Simulation summary

Q: What does r2SCAN+rVV10 give for CH4LiO3P in P21/c?
A: The vibrational free energy at 50 K is 178 meV per atom, the vibrational free energy at 100 K is 177 meV per atom, the vibrational free energy at 200 K is 171 meV per atom, the vibrational free energy at 298 K is 160 meV per atom, the vibrational free energy at 600 K is 104 meV per atom and the vibrational free energy at 1000 K is -11 meV per atom.